Simulation summary

Formula	Symmetry	Case	Functional	Holes' deformation potential [eV]
Cd$_{2}$GeSiP$_{4}$	I-4, No. 82	-	strained cells' levels (r2SCAN, without spin-orbit coupling)	1.0
RbCaAs	P4/nmm	-	strained cells' levels (r2SCAN, without spin-orbit coupling)	2.3
ScCdCuTl$_{2}$Te$_{4}$	C2/m, No. 12	-	strained cells' levels (r2SCAN, without spin-orbit coupling)	1.4
GaBiGe$_{2}$Te$_{6}$	R3, No. 146	temperature: 600, bands: hse06, carriers: holes, doping: 19	strained cells' levels (r2SCAN, without spin-orbit coupling)	1.8
chalcopyrite ZnSnP2	I-42d	-	strained cells' levels (r2SCAN, without spin-orbit coupling)	1.7
Au$_{2}$AgGe$_{2}$Si$_{3}$P$_{6}$	I-42m, No. 121	temperature: 900, bands: hse06, carriers: holes, doping: 19	strained cells' levels (r2SCAN, without spin-orbit coupling)	2.8
cubic antiperovskite Mg$_{3}$AsN	-	-	strained cells' levels (r2SCAN, without spin-orbit coupling)	1.9